Calculated properties

[PBEsol] CaOF (space group C2/m), +3.6% biaxial strain in the (001) plane, other dimensions held (remark: doubtful): hole mass (harmonic mean over directions) = 6.907 m_e
[rVV10] C14H4S12 (space group P-1) (remark: doubtful): hole mass (harmonic mean over directions) = 1.414 m_e